DFT results

| crystal | space group | case | theory | remark | result |
|---|---|---|---|---|---|
| HfRh₅ | Cmmm | at 4 GPa | OFR2 | - | near-Fermi-level density of states (DOS, window half-width ≈ 0.2 eV) 1.101 states/eV per atom |
| Rb2KVCl6 | C2/m | - | r2SCAN+U+rVV10 | - | electric field gradient V_zz at Rb -1.48 ×10²¹ V/m²; Rb quadrupolar asymmetry parameter η_Q 0.98; absolute value of the nuclear quadrupole coupling constant of rubidium 4.76 MHz; highest Rb NQR frequency 2.74 MHz; electric field gradient V_zz at K -0.78 ×10²¹ V/m²; K quadrupolar asymmetry parameter η_Q 0.52 |
| AsSe₆IF₆ | P2/c | - | r2SCAN+rVV10 | - | hole effective mass at 2° from the c axis 2.0 m0; m_h* (∥ b) 4.3 m0; hole effective mass m_h* at 2° from the (100) normal 11 m0 |
| Hg₂Mn₃O₈ | C2/m | - | r2SCAN+U | - | energy above the convex hull 0.0 meV/atom; mass density 7.57 g cm⁻³; ΔH_f (incl. SOC) -1.419 eV/atom |
| TlUTeO₆ | Imma | - | DFT (r2SCAN) | - | energy above the convex hull 31 meV/atom; atomization energy per atom 5.00 eV/atom; mass density 7.05 g cm⁻³; ΔH_f (incl. SOC) -2.000 eV/atom |
| Hf₂CuSi₂ | C2/m | - | Meep, on r2SCAN | - | extinction ratio of the wire-grid polariser at a wavelength of 365 nm 33.7 dB; pass-axis transmittance of the wire grid at 365 nm 64 % |
| BZT (Ba₃ZnTa₂O₉) | - | - | hybrid DFT (HSE06) | - | heat of formation -2.92 eV/atom |
| Sr₂CaAu₄Ga₃ | P4̄m2 | - | DFT (r2SCAN) | - | colour parameter L* 82; CIELAB a* (+ red, − green) 1; CIELAB b* 3; CIELAB chroma C* 3 |
| Ba₄ZnTiTa₂O₁₂ | P4/mmm | - | DFT (r2SCAN) | - | shortest Ta–O bond length 1.93 Å; shortest Ti–O bond length 1.99 Å; shortest Zn–O bond length 2.10 Å; shortest Ba–O bond length 2.83 Å |
| CuCoGaO4 | Imma | - | hybrid DFT (HSE06) | - | calculated band gap 1.61 eV |
| PtSe | P4₂/mmc | T/K = 300 | DFT (r2SCAN) | - | a-axis lattice thermal conductivity of a single 100 nm grain 15 W m⁻¹ K⁻¹; grain-interior phonon thermal conductivity parallel to b at 100 nm grain size 15 W m⁻¹ K⁻¹; phonon thermal conductivity in the c direction inside one 100 nm grain 14 W m⁻¹ K⁻¹ |
| amorphous GeO2 | - | Re on Ge's site, mean over sites | hybrid DFT (HSE06) | this method failed its lab check; a learned potential made the glass | E(2+/+) - E_VBM 2.05 eV; E_CBM - E(2+/+) 3.17 eV; E(+/0) - E_VBM 3.61 eV; E_CBM - E(+/0) 1.61 eV; E(0/-) - E_VBM 4.40 eV; E_CBM - E(0/-) 0.83 eV |
| Ba₂Cd₂O₂TeSe | P3m1 | - | r2SCAN+rVV10 | - | energy separation between the two highest valence bands 0.00 eV |
| ScMo(BO₃)₂ | C2/c | - | DFT (r2SCAN) | - | modulus of rigidity (G) 81 GPa; modulus of elasticity 213 GPa |
| SrCaPt₂Ge₂Si₄ | Amm2 | - | WC | - | near-Fermi-level density of states (DOS, window half-width ≈ 0.4 eV) 0.301 states/eV per atom |
| a-TiO₂ | - | Nb dopant on a Ti site | hybrid DFT (HSE06) | this method missed its lab check; a learned potential made the glass; only 3 of 6 sites gave a value | spread (1σ) across sites of the vertical defect level above E_v for charge 0 to +1 0.22 eV |